Calculated properties

Calculations on AuGa$_{2}$/GaAs(001) with DFT (r2SCAN) yield an areal energy density of the interface of 0.686 J/m2.
Calculations on monoclinic C$_{10}$H$_{10}$CoN$_{12}$O$_{2}$ [P2$_{1}$/c, no. 14] with r2SCAN+rVV10 yield a number of electrons in occupied 3d states per Co atom of 7.2, a Co 3d-band center vs. VBM (occupied states) of -1.82 eV, a number of electrons in occupied 2p states per C atom of 2.4, a C 2p-band center vs. VBM (occupied states) of -5.95 eV, a number of electrons in occupied 2p states per O atom of 5.1 and an O 2p-band center vs. VBM (occupied states) of -5.09 eV.